Computed values

crystal	space group	method	cross-section at the first peak of the N K edge by the Bethe-Salpeter equation [Mb]
NF3·HF	Cm, no. 8	the Bethe-Salpeter equation for an X-ray absorption spectrum (on r²SCAN's bands)	10.32